{"compound": "Sc in place of Ni at the interface of NiGe(010) on Ge(001)", "system": "1.55×10¹⁴ per cm²", "method": "HSE06", "remark": "another sort of site lies lower; a coarse k-mesh; a lone dopant may differ; an idealized interface; the same calculation in r2SCAN failed its lab check", "electron barrier change due to interface doping, Φ_Bn(doped) − Φ_Bn(clean) [eV]": -0.16}